Simulation summary

crystal  functional  remark  result
amorphous Si71P18Li11 oxide  r²SCAN+rVV10  a learned potential made the glass  mean Born charge (Li) 1.07 e; mean Born charge (O) -1.57 e; mean Born charge (P) 3.38 e; mean Born charge (Si) 3.22 e
55Ta₂O₅-45ZrO₂ glass (mol%)  r²SCAN+rVV10  a learned potential made the glass  mean Born charge (O) -2.51 e; mean Born charge (Ta) 6.11 e; mean Born charge (Zr) 5.42 e
70.1SiO₂-19.5K₂O-10.4P₂O₅ glass (mol%)  r²SCAN+rVV10  a learned potential made the glass  mean Born charge (K) 1.18 e; mean Born charge (O) -1.55 e; mean Born charge (P) 3.22 e; mean Born charge (Si) 3.08 e
63.6SiO₂-13.6B₂O₃-22.7SrO glass (mol%)  r²SCAN+rVV10  a learned potential made the glass  mean Born charge (B) 2.16 e; mean Born charge (O) -1.66 e; mean Born charge (Si) 3.18 e; mean Born charge (Sr) 2.41 e
amorphous Zr53Al47 oxide  r²SCAN+rVV10  a learned potential made the glass  mean Born charge (Al) 2.99 e; mean Born charge (O) -2.28 e; mean Born charge (Zr) 4.94 e
amorphous Sc2O3  r²SCAN+rVV10  a learned potential made the glass  mean Born charge (O) -2.48 e; mean Born charge (Sc) 3.72 e
48.2ZnO-20.5In₂O₃-31.3SnO₂ glass (mol%)  r²SCAN+rVV10  a learned potential made the glass  mean Born charge (In) 3.29 e; mean Born charge (O) -2.10 e; mean Born charge (Sn) 3.95 e; mean Born charge (Zn) 2.17 e
77.3TiO₂-12.3Al₂O₃-10.4La₂O₃ glass (mol%)  r²SCAN+rVV10  a learned potential made the glass  mean Born charge (Al) 3.18 e; mean Born charge (La) 4.44 e; mean Born charge (O) -2.45 e; mean Born charge (Ti) 4.88 e